Simulation summary

At the r2SCAN+U level, SrFePuO6 in P-31c, No. 163 shows an EFG Vzz (O) of 4.56 ×10²¹ V/m², an EFG asymmetry (O) of 0.76, an O quadrupolar coupling magnitude of 2.83 MHz and a highest pure quadrupole resonance frequency of oxygen of 0.777 MHz.